Calculated properties

r2SCAN with HSE06 band edges predicts that N on O's site in La2ScAlO6 (space group P21/c) (site 4e at 0.33 0.23 0.04) (remark: further charges may be stable) has a ZPL position for electron capture by a center of charge 0 of 3.81 eV, a lattice reorganization energy λ (e⁻ capture, initial q = 0) of 0.93 eV, a mean phonon energy of the q → q − 1 electron-capture transition with q = 0 of 61 meV, a lower bound on the Huang–Rhys factor S for electron capture in charge state 0 of 15.3 and a peak emission energy E$_{em}$ for electron capture at charge 0 (if radiative) of 2.87 eV.
r2SCAN+rVV10 with HSE06 band edges gives a vacant Cd site in ordered Mg$_{0.4}$Cd$_{0.6}$Se (space group No. 119) (4e site (0, 0, 0.2)) a ZPL position for electron capture by a center of charge -1 of 0.96 eV, a lattice reorganization energy λ (e⁻ capture, initial q = -1) of 0.46 eV, a mean phonon energy of the q → q − 1 electron-capture transition with q = -1 of 23 meV, a lower bound on the Huang–Rhys factor S for electron capture in charge state -1 of 20.2, a classical activation energy for non-radiative electron capture by a centre of charge -1 of 0.14 eV and a peak emission energy E$_{em}$ for electron capture at charge -1 (if radiative) of 0.50 eV.
r2SCAN with HSE06 band edges predicts that the H interstitial in AgGaMg$_2$S$_4$ (space group No. 121) has a ZPL for capture of a valence-band hole (initial charge state -1) of 1.81 eV and a classical nonradiative hole-trapping barrier (defect charge -1 before capture) of 0.15 eV.
r2SCAN+rVV10 with HSE06 band edges gives a vacant As site in AlAs$_2$K$_3$ (space group No. 2) (Wyckoff position 2i (0.13, 0.91, 0.54)) (remark: further charges may be stable) a ZPL position for electron capture by a center of charge +2 of 0.59 eV, a lattice reorganization energy λ (e⁻ capture, initial q = +2) of 0.44 eV, a mean phonon energy of the q → q − 1 electron-capture transition with q = +2 of 14 meV, a lower bound on the Huang–Rhys factor S for electron capture in charge state +2 of 31.0 and a classical activation energy for non-radiative electron capture by a centre of charge +2 of 0.01 eV.
DD-RSH-CAM predicts that the Ru interstitial in sapphire (Al$_2$O$_3$) (remark: further charges may be stable) has a ZPL for capture of a valence-band hole (initial charge state +1) of 6.78 eV, an E$_{rel}$ (h⁺ capture at q = +1) of 1.80 eV, a mean energy of the phonons coupled to hole capture by a centre of charge +1 of 84 meV, a lower limit on the Huang–Rhys factor for hole capture by a center of charge +1 of 21.5, a classical nonradiative hole-trapping barrier (defect charge +1 before capture) of 3.44 eV and a PL peak position for radiative hole capture by the +1 charge state of 4.98 eV.
r2SCAN with HSE06 band edges predicts that a vacant O site in K$_3$NdO$_8$P$_2$ (space group No. 11) (2e site (0.94, 0.25, 0.9)) (remark: further charges may be stable; The perfect crystal gains by a distortion that a defect or a carrier set off in another calculation, so it is probably unstable at 0 K, and these numbers are for the undistorted form) has a ZPL position for electron capture by a center of charge +1 of 3.99 eV, a lattice reorganization energy λ (e⁻ capture, initial q = +1) of 1.82 eV, a mean phonon energy of the q → q − 1 electron-capture transition with q = +1 of 77 meV, a lower bound on the Huang–Rhys factor S for electron capture in charge state +1 of 23.8, a classical activation energy for non-radiative electron capture by a centre of charge +1 of 0.65 eV and a peak emission energy E$_{em}$ for electron capture at charge +1 (if radiative) of 2.17 eV.
r2SCAN+rVV10 with HSE06 band edges gives Mo on the Te site in MoO$_6$TeZn (space group No. 18) (remark: further charges may be stable) a ZPL for capture of a valence-band hole (initial charge state +1) of 2.10 eV, an E$_{rel}$ (h⁺ capture at q = +1) of 0.88 eV, a mean energy of the phonons coupled to hole capture by a centre of charge +1 of 74 meV, a lower limit on the Huang–Rhys factor for hole capture by a center of charge +1 of 12.0, a classical nonradiative hole-trapping barrier (defect charge +1 before capture) of 0.42 eV and a PL peak position for radiative hole capture by the +1 charge state of 1.22 eV.
r2SCAN with HSE06 band edges predicts that a vacant In site in wolframite-type InNbO$_4$ (remark: further charges may be stable) has a ZPL position for electron capture by a center of charge +1 of 2.85 eV, a lattice reorganization energy λ (e⁻ capture, initial q = +1) of 1.40 eV, a peak emission energy E$_{em}$ for electron capture at charge +1 (if radiative) of 1.46 eV and an emission bandwidth at 300 K for electron capture by a center of charge +1 of 0.83 eV.